Calculated properties

tetragonal Ir2NiTa (No. 119) by r2SCAN (remark: without LO-TO splitting) → highest phonon wavenumber at q = 0 (without LO–TO splitting) 196 cm⁻¹